When a neutral N_i center in Zn2PdY3 [P4/mmm] (pure-element reservoirs, 24-atom supercell) is calculated with PBEsol, the formation energy E_f is -1.90 eV.